DFT results

DFT-r2SCAN predicts that Zn2MnS3 [Imm2] has a unit cell volume of 242.6 Å³ and a number of formula units Z of 2.
DFT-r2SCAN predicts that B2 TiCo [Pm-3m] has a unit cell volume (Z = 1) of 26.68 Å³.
DFT-PBE predicts that B31 manganese phosphide has a unit cell volume (8 atoms) of 95.56 Å³ and a volume per atom of 11.95 Å³.
PET-OMat-S+D3(BJ) (machine-learned potential) predicts that YTi2TaO8 [I-4m2] has a unit cell volume of 299.8 Å³, a number of formula units Z of 2 and a volume per atom of 12.49 Å³.
PET-OMat-S (machine-learned potential) predicts that cubic Li3Bi [Fm-3m] has a unit cell volume of 303.9 Å³ and a number of formula units Z of 4.
PET-MAD-S 1.6 (machine-learned potential) gives Sb2AsTe [R-3m] a unit cell volume (hexagonal axes) of 333.0 Å³ and a number of formula units Z of 3.
DFT-r2SCAN gives Pt3AuAl8 [Pm-3m] a unit cell volume of 208.8 Å³ and a number of atoms in the cell of 12.
PET-OMat-S+D3(BJ) (machine-learned potential) predicts that Li2SrSiO4 (lithium strontium orthosilicate) [P3121] has a unit cell volume of 270.2 Å³, a number of formula units Z of 3 and a volume per atom of 11.26 Å³.